Calculated properties

Task: estimate the r2SCAN+U result for CaZn2MnF8 (space group I-4).
Answer: average Ca Bader charge 1.70 e, average Zn Bader charge 1.50 e, average Mn Bader charge 1.69 e and average F Bader charge -0.80 e

Q: What does r2SCAN+rVV10 give for YLa6S8 (space group Fm-3m, #225)?
A: The average La Bader charge is 1.66 e, the average Y Bader charge is 1.93 e and the average S Bader charge is -1.49 e.